Simulation summary

| compound | symmetry | system | theory | average in-plane normal stress (+ tensile, − compressive) [GPa] |
|---|---|---|---|---|
| CF-type Al2CaO4 | - | biaxial ε∥ = -3%, (001) plane | r²SCAN | -14.15 |
| Pd7V | I4/mmm, tetragonal | biaxial ε∥ = +3%, (110) plane | r²SCAN | 9.035 |